## K5Co2Fe3O10 (P4)
r2SCAN+U results
unit-cell volume: 586.4 Å³
number of atoms in the cell: 40

## RhIn₂ (No. 225)
OFR2 results
volume of the conventional unit cell: 248.9 Å³
number of atoms in the cell: 12
volume per atom: 20.74 Å³

## Y₃ScGe₈ (No. 21)
r2SCAN meta-GGA results
volume of the unit cell (Z = 2): 509.1 Å³

## NaCoF₄ (No. 1)
r2SCAN+U results
unit cell volume (Z = 3): 229.1 Å³

## SiO2 (Cmcm)
DFT (PBE) results
unit cell volume (Z = 8): 228.2 Å³

## NaAgF₄ (No. 140)
r2SCAN+rVV10 results
unit cell volume: 307.9 Å³
number of formula units Z: 4

## La(SeO₃)F (No. 14)
r2SCAN meta-GGA results
unit-cell volume (24 atoms): 369.6 Å³

## LaNiPdAs₂ (No. 22)
HSE06 hybrid DFT results
volume of the conventional unit cell: 364.0 Å³
number of atoms in the cell: 20
volume per atom: 18.20 Å³

## FeNi (R-3m)
DFT (PBE) results
unit cell volume (hexagonal axes, 6 atoms): 67.94 Å³
volume per atom: 11.32 Å³

## In₂NP (No. 156)
PET-OMat-S (machine-learned potential) results
cell volume: 84.12 Å³
number of formula units Z: 1

## TaCu₅ (No. 65)
r2SCAN meta-GGA results
unit cell volume: 152.6 Å³
number of formula units Z: 2

## WOs₃ (No. 194)
DFT (PBE) results
unit cell volume (16 atoms): 235.5 Å³

## zinc-blende GaBi (F-43m)
PBEsol+D3(BJ) results
unit cell volume (8 atoms): 244.0 Å³

## Sc2CuGa2 (Amm2)
MACE-MPA-0 (machine-learned potential) results
unit cell volume (Z = 2): 176.3 Å³
volume per atom: 17.63 Å³

## Ti₁₈TaFeC₂₀ (No. 87)
r2SCAN meta-GGA results
cell volume V: 808.0 Å³
number of atoms in the cell: 80
volume per atom: 10.10 Å³

## Tl₂Hg₃Te₄ (No. 15)
OFR2 results
unit-cell volume (Z = 4): 1153 Å³
volume per atom: 32.02 Å³